formula & space group & theory & result \\
\hline
BaCaZnP2 & Cmc21, orthorhombic & r²SCAN+rVV10 & isochoric heat capacity (50 K) 35.0 J/(mol K); isochoric heat capacity (100 K) 75.5 J/(mol K); isochoric heat capacity (200 K) 107.5 J/(mol K); isochoric heat capacity (298 K) 116.5 J/(mol K); isochoric heat capacity (600 K) 122.5 J/(mol K); isochoric heat capacity (1000 K) 124.0 J/(mol K) \\
La6Ir2PtAu3 & C2/m & DFT (r2SCAN) & energy above hull 29 meV/atom; cohesive energy 5.41 eV/atom; states at Fermi level 0.56 per eV per atom; unenhanced Sommerfeld coefficient 16.0 mJ/(mol K²); density 9.84 g/cm³; formation energy with spin-orbit coupling -0.902 eV/atom \\
Rh2CoAl4 & P4/mmm, tetragonal & PBEsol+DMFT & electronic heat capacity coefficient γ 9.303 mJ/(mol K²) \\
GaB3P2Sb2 & Cmm2, orthorhombic & DFT (PBEsol) & lowest optical phonon at the zone centre (negative if imaginary) 95.71 cm⁻¹; heat capacity at constant pressure at 300 K 154.24 J/(mol K); entropy at 298.15 K 163.28 J/(mol K) \\
ZrCoCu4 & F-43m, cubic & PBEsol+DMFT & electronic heat capacity coefficient γ 19.902 mJ/(mol K²) \\
TiRh2Ir & P4/mmm, tetragonal & DFT (r2SCAN) & energy above hull 0.0 meV/atom; cohesive energy 6.38 eV/atom; states at Fermi level 0.71 per eV per atom; unenhanced Sommerfeld coefficient 6.68 mJ/(mol K²); density 13.17 g/cm³; formation energy with spin-orbit coupling -0.710 eV/atom \\
Li4AgAl & Immm, orthorhombic & DFT (r2SCAN) & energy above hull 0.0 meV/atom; cohesive energy 2.29 eV/atom; states at Fermi level 0.28 per eV per atom; unenhanced Sommerfeld coefficient 3.96 mJ/(mol K²); density 2.82 g/cm³ \\
CrFe3Ir4 & I4/mmm, tetragonal & PBEsol+DMFT & electronic heat capacity coefficient γ 53.336 mJ/(mol K²) \\